ThRuBe (P-6m2); r²SCAN+rVV10; unit cell volume (3 atoms): 55.29 Å³
TbZn2Ga intermetallic (Fm-3m); MACE-MPA-0 (machine-learned potential); unit cell volume: 293.2 Å³; number of atoms in the cell: 16
niobium carbide NbC (P-6m2); OFR2; unit cell volume (2 atoms): 23.02 Å³; volume per atom: 11.51 Å³
Fe2SbBr (R-3m); PBEsol; unit cell volume (hexagonal axes): 243.6 Å³; number of atoms in the cell: 12
β-Si3N4; non-SCC DFTB (tight binding); unit cell volume (14 atoms): 146.5 Å³
tantalum molybdenum carbide TaMo2C2 (R-3m); r2SCAN; unit cell volume (hexagonal axes): 179.3 Å³; number of formula units Z: 3; volume per atom: 11.95 Å³
lanthanum iron rhodium telluride La2FeRhTe6 (P21/c); r²SCAN+rVV10; unit cell volume: 2241 Å³; number of formula units Z: 8
Ge3STe2 (Cm); WC; unit cell volume (Z = 2): 288.6 Å³; volume per atom: 24.05 Å³
Li (Im-3m); PBEsol, at 300 K with vibrations, on the crystal relaxed again in that; unit cell volume: 42.30 Å³; number of atoms in the cell: 2
titanium zirconium oxide TiZrO4 (Cmmm); PW91; unit cell volume: 142.1 Å³; number of atoms in the cell: 12
MgZnS2 (P-4m2); r2SCAN; unit cell volume (4 atoms): 84.20 Å³; volume per atom: 21.05 Å³
Ag4CuAl5 (P-6m2); LDA; unit cell volume: 152.6 Å³; number of formula units Z: 1; volume per atom: 15.26 Å³
BiSbCl4 (P1); r²SCAN+rVV10; unit cell volume (Z = 1): 174.5 Å³
beryllium mercury selenide BeHg4Se5 (I-4); r²SCANh; unit cell volume: 524.0 Å³; number of atoms in the cell: 20
gadolinium chromium ruthenium silicide GdCrRu4Si3 (P4/nmm); r2SCAN; unit cell volume (18 atoms): 269.3 Å³; volume per atom: 14.96 Å³
BiTiSbO6 (P-31c); HSE06; unit cell volume: 234.0 Å³; number of formula units Z: 2
zinc-blende AlSb; PBE; unit cell volume: 240.4 Å³; number of formula units Z: 4; volume per atom: 30.06 Å³
rhodium gallium germanide Rh4Ga3Ge (P4/mmm); HSE06; unit cell volume (Z = 1): 109.1 Å³; volume per atom: 13.63 Å³
AuInS2 (P-4m2); PET-OMat-S (machine-learned potential); unit cell volume: 99.48 Å³; number of atoms in the cell: 4
BaInO2Cl (P-6m2); r²SCANh; unit cell volume (Z = 1): 115.1 Å³; volume per atom: 23.01 Å³
SnHgMg2S3Te (Imm2); r2SCAN; unit cell volume (Z = 4): 755.4 Å³
WMoRu4Cu2 (Amm2); PBEsol; unit cell volume: 213.5 Å³; number of atoms in the cell: 16
potassium tin bromide K2SnBr4 (C2/m); r²SCAN+D3(BJ)-ATM; unit cell volume (Z = 2): 476.5 Å³
Cd4SbB3O10 (Cm); MACE-MPA-0 (machine-learned potential); unit cell volume (Z = 2): 460.6 Å³
wurtzite BeO (P63mc); r²SCAN+rVV10; unit cell volume: 27.28 Å³; number of atoms in the cell: 4; volume per atom: 6.820 Å³
K2Ge2TaNbO10 (Pna21); r2SCAN; unit cell volume: 993.3 Å³; number of formula units Z: 4
Ag6Cr2O9 (Fm-3m); r²SCAN+U; unit cell volume: 968.3 Å³; number of atoms in the cell: 68; volume per atom: 14.24 Å³
Li3NdP2 (P-3m1); HSE06; unit cell volume: 101.7 Å³; number of atoms in the cell: 6
Sc4BSe3 (Cmmm); r2SCAN; unit cell volume (Z = 2): 306.4 Å³
zirconium copper germanide Zr3Cu4Ge2 (P-62m); r²SCAN+D3(BJ); unit cell volume: 139.8 Å³; number of atoms in the cell: 9
Sc2RuNi intermetallic (Fm-3m); PET-OMat-S (machine-learned potential); unit cell volume: 259.4 Å³; number of atoms in the cell: 16
In4Al3P4As3 (R3m); PBEsol; unit cell volume (hexagonal axes): 1020 Å³; number of atoms in the cell: 42